Computed values

Task: estimate the MACE-MPA-0 (machine-learned potential) result for BaPbHf2O6 (space group P4/mmm).
Answer: unit cell volume (10 atoms) 146.3 Å³

Q: What does SevenNet-l3i5 (machine-learned potential) give for B2 IrY?
A: The unit cell volume (Z = 1) is 40.64 Å³ and the volume per atom is 20.32 Å³.

Task: estimate the PBEsol+D3(BJ) result for Cd2S2SeTeZn2 (space group Aem2).
Answer: unit cell volume 766.3 Å³ and number of formula units Z 4

Task: estimate the r2SCAN+rVV10 result for ordered Hg0.25Cd0.75Te (space group P-43m).
Answer: unit cell volume 277.0 Å³, number of atoms in the cell 8 and volume per atom 34.63 Å³

Q: What does PBEsol+D3(BJ) give for CuPt-ordered AsIn2Sb?
A: The unit cell volume (hexagonal axes) is 361.4 Å³ and the number of formula units Z is 3.

Task: estimate the MACE-MPA-0 (machine-learned potential) result for La2HfZrO7 (space group Cm).
Answer: unit cell volume 407.8 Å³, number of atoms in the cell 22 and volume per atom 18.54 Å³

Task: estimate the r2SCAN-L result for Rh (space group Fm-3m).
Answer: unit cell volume (4 atoms) 56.12 Å³ and volume per atom 14.03 Å³

Task: estimate the DFT-HSE06 result for calcium manganese oxide (CaMn3O6) (space group R3).
Answer: unit cell volume (hexagonal axes) 323.6 Å³ and number of atoms in the cell 30

Task: estimate the PET-OMat-S (machine-learned potential) result for lead silicide (PbSi2) (space group P-6m2).
Answer: unit cell volume 323.3 Å³ and number of atoms in the cell 12

Task: estimate the DFT-HSE06 result for intermetallic Mg6AgSn (space group P4/mmm).
Answer: unit cell volume (Z = 1) 171.6 Å³

Task: estimate the DFT-r2SCAN result for hafnium vanadium nitride (Hf2VN4) (space group Pnma).
Answer: unit cell volume (28 atoms) 291.5 Å³ and volume per atom 10.41 Å³

Q: What does DFT-r2SCAN give for Cd4Se4SnTe (space group R3m)?
A: The unit cell volume (hexagonal axes, Z = 3) is 742.0 Å³.

Task: estimate the DFT (LDA) result for Ga4As3Sb (space group I-42m).
Answer: unit cell volume 372.9 Å³, number of formula units Z 2 and volume per atom 23.30 Å³

Q: What does DFT-r2SCAN give for 211 MAX phase AlCZr2?
A: The unit cell volume (Z = 2) is 139.1 Å³.

Q: What does PET-OMat-S (machine-learned potential) give for hafnium vanadium aluminum carbide (HfV3Al2C2) (space group P3m1)?
A: The unit cell volume is 105.7 Å³, the number of atoms in the cell is 8 and the volume per atom is 13.22 Å³.

Task: estimate the DFT-r2SCAN result for intermetallic TiTa4Mo (space group C2/m).
Answer: unit cell volume (Z = 2) 209.0 Å³ and volume per atom 17.41 Å³